NbSnBi in Fddd by r2SCAN => niobium 4d density of states at the Fermi energy per eV per niobium atom 0.73, tin 5s density of states at the Fermi energy per eV per tin atom 0.024, tin 5p density of states at the Fermi energy per eV per tin atom 0.23, bismuth 6s density of states at the Fermi energy per eV per bismuth atom 0.031, bismuth 6p density of states at the Fermi energy per eV per bismuth atom 0.11
ScVF6 in Fm-3m by r²SCAN+U and HSE06 (remark: has imaginary modes) => optical dielectric constant 2.14, refractive index n 1.46, birefringence 0.000, below-gap reflectance 0.035, electronic contribution to the polarizability 8.10 Å³ per formula unit, highest polar LO phonon frequency 703 cm^-1